Computed values

DFT-HSE06 gives magnesium indium sulfide (P-1, triclinic) a computed Eg of 2.66 eV.